Hf2Pt3Ag (P4mm, No. 99)
functional: r2SCAN meta-GGA
mean ε2 over 800–2500 nm (interband only, no Drude term): 14

Zr6SnBi2 (P-62m, No. 189)
functional: r2SCAN meta-GGA
mean ε2 over 800–2500 nm (interband only, no Drude term): 37

V3S2 (I4/mmm, No. 139)
functional: r2SCAN+rVV10
mean ε2 over 800–2500 nm (interband only, no Drude term): 27

Ag3Zn (C2/m, No. 12)
functional: r2SCAN meta-GGA
mean ε2 over 800–2500 nm (interband only, no Drude term): 23

Rh2IrZn (P4/mmm, No. 123)
functional: r2SCAN meta-GGA
mean ε2 over 800–2500 nm (interband only, no Drude term): 76

AgSe (Cmcm)
functional: r2SCAN+rVV10
mean ε2 over 800–2500 nm (interband only, no Drude term): 4.8

Cu3SbS2 (C2/m, No. 12)
functional: r2SCAN meta-GGA
mean ε2 over 800–2500 nm (interband only, no Drude term): 18

FeRh5Al4 (P4/mmm)
functional: r2SCAN meta-GGA
mean ε2 over 800–2500 nm (interband only, no Drude term): 24

LaPd2AsP (P4/nmm, No. 129)
functional: r2SCAN meta-GGA
mean ε2 over 800–2500 nm (interband only, no Drude term): 34

HfZrN (P3m1, No. 156)
functional: r2SCAN meta-GGA
mean ε2 over 800–2500 nm (interband only, no Drude term): 20

Zr2Ni3 (Fdd2, No. 43)
functional: r2SCAN meta-GGA
mean ε2 over 800–2500 nm (interband only, no Drude term): 47

Rh2SbAs (Pmc21, No. 26)
functional: r2SCAN meta-GGA
mean ε2 over 800–2500 nm (interband only, no Drude term): 29